## W3Ru (P2/m)
PET-OMAD-S (machine-learned potential) results
conventional cell volume (4 atoms): 60.80 Å³

## Ti (Im-3m)
PET-OMAD-S (machine-learned potential) results
conventional cell volume: 33.01 Å³
number of atoms in the cell: 2